CsLi(NH$_{2}$)$_{2}$ in P6$_{2}$22, holes
functional: r2SCAN with spin–orbit coupling
remark: The holes are so heavy that they may hop rather than move in bands, which the calculation assumes
thermopower at 300 K for a doping level of 1e+18 cm⁻³: 773 uV/K
thermopower at 300 K for a doping level of 1e+19 cm⁻³: 574 uV/K
thermopower at 300 K for a doping level of 1e+20 cm⁻³: 375 uV/K
thermopower at 300 K for a doping level of 1e+21 cm⁻³: 168 uV/K